La0.625Y0.375VO4 (space group I41/amd), random alloy / HSE06 / energy gap Eg from the VBM to the CB valley at k ≈ (0, 0, 0.19): 4.66 eV
AgRuO4F (space group C2/m) / r²SCAN / mean atomic volume: 16.9 A^3/atom
CdHg3Te3Se (space group Cm) / PBEsol / mean atomic volume: 32.9 A^3/atom
PdCu2Zn (space group I-4m2) / r²SCAN / ΔEf: -0.25 eV/atom
Fe7Co (space group Immm) / r²SCAN / ΔEf: -0.07 eV/atom
Pt3Ta on amorphous ZrO2 / r²SCAN with HSE06 band edges (remark: a learned potential made the glass; doubtful) / φBp: 3.33 eV
YxLa1−xB6 (x = 0.75) (space group Pm-3m), random solid solution / r²SCAN / mixing energy per atom (ΔE_mix): 1.2 meV/atom / Ω (regular solution model): 0.045 eV per shared site / D_calc: 3.99 g/cm^3 / (V − V_Vegard)/V_Vegard: 0.0 %
VSn3SSe7 (space group Cm), two-dimensional (2D) nanosheet, 1 layer / rVV10 / cleavage energy Ecl: 0.38 J m-2
TaVMo6 (space group Cmmm) / r²SCAN / interband part of Im ε(ω) at a photon energy of 0.5 eV: 50 / interband part of Im ε(ω) at a photon energy of 0.75 eV: 29 / interband part of Im ε(ω) at a photon energy of 1 eV: 35 / interband part of Im ε(ω) at a photon energy of 1.25 eV: 37 / interband part of Im ε(ω) at a photon energy of 1.5 eV: 33 / interband part of Im ε(ω) at a photon energy of 2 eV: 27
Ag2MgSnTe4 (space group I-42m) / r²SCAN + spin-orbit coupling (remark: The undoped crystal's own electrons and holes change the coefficient by 10 μV/K or more up to 10¹⁹ per cm³ at 600 K and up to 10¹⁹ at 900 K, and the second set's often at heavier doping and lower temperature too. Those values, of which some even have their sign reversed, hang on the gap, and on giving electrons and holes the same relaxation time. r2SCAN usually makes a gap too narrow. HSE06 gives these bands a gap of 0.64 eV) / undoped thermopower at room temperature with ∇T along a: -289 μV K⁻¹ / undoped thermopower at 600 K with ∇T along a: -156 μV K⁻¹ / undoped thermopower at 900 K with ∇T along a: -93 μV K⁻¹ / intrinsic Scc(300 K): -319 μV K⁻¹ / intrinsic Scc(600 K): -115 μV K⁻¹ / intrinsic Scc(900 K): -1 μV K⁻¹
Pd9Ag2Sn (space group P4/mmm) / r²SCAN / real part ε1 of the complex permittivity for 633 nm light: -11 / imaginary part of the dielectric constant at a wavelength of 633 nm: 17
SbSe2 (space group C2/m), electron transport / r²SCAN + spin-orbit coupling (remark: The undoped crystal's own electrons and holes change the coefficient by 10 μV/K or more up to 10¹⁸ per cm³ at 900 K, and the second set's often at heavier doping and lower temperature too. Those values hang on the gap, and on giving electrons and holes the same relaxation time. r2SCAN usually makes a gap too narrow. HSE06 gives these bands a gap of 1.14 eV) / maximum power factor divided by relaxation time at room temperature: 11 ×10¹⁰ W/(m K² s) / maximum power factor divided by relaxation time at 600 K: 29 ×10¹⁰ W/(m K² s) / maximum power factor divided by relaxation time at 900 K: 48 ×10¹⁰ W/(m K² s)
Ba5In2P6 (space group Pbam) / r²SCAN+rVV10 / convex hull distance ΔE_hull: 17 meV/atom / energy of cohesion: 3.99 eV/atom / D_calc: 4.71 g/cm^3
Na2PtO2 (space group Immm) / HSE06 / computed Eg: 3.08 eV
LiCu2VSe4 (space group P-42m) / PET-OMat-S (machine-learned potential) / ΔEf: -0.65 eV/atom
Rh2PtZn4 (space group I4/mmm) / r²SCAN / density of states at the Fermi energy: 0.17 per eV per atom
stannite Cu2CdGeSe4 / PET-OMat-S (machine-learned potential) / mean atomic volume: 23.9 A^3/atom
Al7BN8 (space group Cm), As_i / HSE06 / ZPL energy for hole capture by the 0 charge state: 2.77 eV / mean phonon energy Eph for capture of a hole by the 0 charge state: 63 meV / vertical emission energy for radiative hole capture by the 0 state: 1.57 eV
Ca2CoPdO5 (space group Cmc21) / r²SCAN+U shifted to the HSE06 gap / real part of the refractive index for E ∥ a at 589 nm: 2.95 / refractive index along the b axis at 589 nm: 3.48 / index of refraction along c at a wavelength of 589 nm: 2.57
Ca2Pd5InAl2 (space group P4/mbm) / r²SCAN / worst-axis ρ0λ: 19.7 ×10⁻¹⁶ Ω m²
calcium ferrite-type SrIn2O4, Co_In, site 4c at 0.08 0.25 0.89 / r²SCAN with HSE06 band edges (remark: further charges may be stable) / unpaired electron count at charge +2: 2 / unpaired electron count at charge +1: 1 / unpaired electron count at charge -1: 3
Cd2PI (space group Pna2_1) / r²SCAN / D_calc: 4.92 g/cm^3 / E_compound − E_competing phases: -18 meV/atom / energy of cohesion: 2.10 eV/atom
Cm ScAl3N4(010) [wurtzite (11-20)] on I41/amd BaCu2O2(100) / r²SCAN+rVV10 / ideal work of separation: 2.06 J m-2 / minimum interfacial distance: 1.85 Å / interfacial dipole: 1.40 eV
RuBi4Br2 (space group I4/m) / LDA (remark: doubtful: it includes the strain energy of another functional's geometry) / ΔEf: -0.40 eV/atom